BaMoO4 (barium molybdate) (P2_1/m, No. 11)
functional: r2SCAN shifted to the HSE06 gap
refractive index at long wavelengths: 1.92
electronic permittivity: 3.69
refractive index at 589 nm: 1.96
birefringence at long wavelengths: 0.077
birefringence at 589 nm: 0.084
Abbe number: 34

CsKTiSeS2 (C2/m)
functional: r2SCAN+rVV10 shifted to the HSE06 gap
refractive index at long wavelengths: 2.07
electronic permittivity: 4.30
refractive index at 589 nm: 2.23
birefringence at long wavelengths: 0.228
birefringence at 589 nm: 0.276
onset of direct absorption at 1 per μm: 2.44 eV

K2UI2Br4 (C2/m, No. 12)
functional: r2SCAN+U shifted to the HSE06 gap
refractive index at long wavelengths: 1.81
electronic permittivity: 3.27
refractive index at 589 nm: 1.86
birefringence at long wavelengths: 0.049
birefringence at 589 nm: 0.064
Abbe number: 18

NaH3F4 (R-3c, No. 167)
functional: r2SCAN shifted to the HSE06 gap
refractive index at long wavelengths: 1.31
electronic permittivity: 1.71
refractive index at 589 nm: 1.31
birefringence at long wavelengths: 0.056
birefringence at 589 nm: 0.057
Abbe number: 130

Fr2KAmF6 (Fm-3m)
functional: r2SCAN shifted to the HSE06 gap
refractive index at long wavelengths: 1.50
electronic permittivity: 2.24
refractive index at 589 nm: 1.51
Abbe number: 90
onset of direct absorption at 1 per μm: 7.42 eV
computed onset above band gap: 3.73 eV

BiAsO3 (P21/c)
functional: r2SCAN shifted to the HSE06 gap
refractive index at long wavelengths: 2.20
electronic permittivity: 4.86
refractive index at 589 nm: 2.30
birefringence at long wavelengths: 0.055
birefringence at 589 nm: 0.064
Abbe number: 17

CsBaP3 (C2/m, No. 12)
functional: r2SCAN+rVV10 shifted to the HSE06 gap
refractive index at long wavelengths: 2.65
electronic permittivity: 7.00
refractive index at 589 nm: 2.97
birefringence at long wavelengths: 0.239
birefringence at 589 nm: 0.307
onset of direct absorption at 1 per μm: 1.48 eV

K2AuAlCl6 (C2)
functional: r2SCAN+rVV10 shifted to the HSE06 gap
refractive index at long wavelengths: 1.63
electronic permittivity: 2.66
refractive index at 589 nm: 1.65
birefringence at long wavelengths: 0.089
birefringence at 589 nm: 0.095
Abbe number: 44

KGdW2O8 (KGW) (C2/c, No. 15)
functional: r2SCAN shifted to the HSE06 gap
refractive index at long wavelengths: 2.09
electronic permittivity: 4.37
refractive index at 589 nm: 2.15
birefringence at long wavelengths: 0.080
birefringence at 589 nm: 0.085
Abbe number: 27
experiment: refractive index 2.02 (at 800 nm)

C8H11N3O4 (P21)
functional: r2SCAN+rVV10 shifted to the HSE06 gap
refractive index at long wavelengths: 1.76
electronic permittivity: 3.08
refractive index at 589 nm: 1.81
birefringence at long wavelengths: 0.155
birefringence at 589 nm: 0.174
Abbe number: 18

β-magnesium antimonide
functional: r2SCAN+rVV10 shifted to the HSE06 gap
refractive index at long wavelengths: 2.91
electronic permittivity: 8.47
refractive index at 589 nm: 3.37
onset of direct absorption at 1 per μm: 2.50 eV
computed onset above band gap: 0.73 eV
onset of direct absorption at 10 per μm: 2.74 eV

CdCoF6 (R-3, No. 148)
functional: r2SCAN+U shifted to the HSE06 gap
refractive index at long wavelengths: 1.76
electronic permittivity: 3.08
refractive index at 589 nm: 1.81
birefringence at long wavelengths: 0.011
birefringence at 589 nm: 0.015
Abbe number: 19